Calculated properties

r2SCAN meta-GGA run on ScAgSn (space group F4̄3m) finished: rigidity modulus = 41 GPa, E-modulus = 105 GPa
r²SCAN+rVV10 run on Ta₂VFe₃Sb₃ (space group Imm2) finished: rigidity modulus = 90 GPa, E-modulus = 233 GPa